When LiZrPd6 (P4/mmm) is calculated with r²SCAN, the bulk modulus is 150 GPa.
When a neutral H interstitial (H_{i}) in AgAl5 (P4/mmm) (supercell of 24 atoms, under aluminum-rich conditions) is calculated with TPSS (remark: doubtful: it includes the strain energy of another functional's geometry), the formation energy is 0.65 eV.
We ran r²SCAN on CeBC (P212121) and found that its band centre from the Fermi level (filled shells, C 2p) is -4.18 eV.
We ran r2SCAN+U on BaLaMnO4 (I4mm) and found that its bulk over shear modulus is 2.27, its longitudinal sound speed is 5.37 km/s, its transverse sound speed is 2.83 km/s, its mean sound speed is 3.17 km/s, its Debye temperature is 387 K and its minimum lattice thermal conductivity is 1.0 W/(m K).
When Mn2Fe (I4/mmm) is calculated with r²SCAN, the shear modulus is 40.9 GPa, the Young's modulus is 108 GPa, the Poisson ratio is 0.32, the density is 7.06 g/cm³, the hydrostatic bulk modulus is 98.2 GPa and the universal anisotropy index is 26.
When L12 TbTl3 is calculated with r²SCAN, the unscreened plasma energy of free electrons is 6.42 eV, the lowest plasmon is 10.99 eV, the plasmonic quality −ε1/ε2 at 633 nm is 0.96, the sunlight absorbed by an opaque piece is 24 %, the daylight through a 10 nm film is 24 % and the mean interband ε2 from 800 to 2500 nm is 49.
We ran the study of adsorption in HSE06 (starting from r2SCAN's structures) on Mg3HgTe4(100) (P-43m) and found that its adsorption energy of O by HSE06 is 0.76 eV, its adsorption energy of S by HSE06 is 0.62 eV and its adsorption energy of O less that of S by HSE06 is 0.15 eV.
We ran r²SCAN on Zr2PdZn (I4/mmm) and found that its absorption of a small sphere in water (400 to 700 nm) is 23 μm²/μm³ and its absorption of a small sphere in water (700 to 1350 nm) is 4.3 μm²/μm³.
We ran vdW-DF-C09 on LaPd2Sn2 (C2/m) (remark: without LO-TO splitting) and found that its highest zone-center phonon is 214 cm-1.
When CaSnS3 (R-3) is calculated with r²SCAN, the formation energy is -1.21 eV/atom.
When CdSiP2 chalcopyrite is calculated with r2SCAN+rVV10 with independent particles and HSE06's gap, the spread of the onset of absorption between polarisations is 0.01 eV, the electronic permittivity by independent particles is 9.16 and the absorption coefficient at 589 nm is 0.00 per μm.
We ran r2SCAN+U on La2AcPuO8 (P2/m) and found that its magnetic moment is 0.08 μB/atom.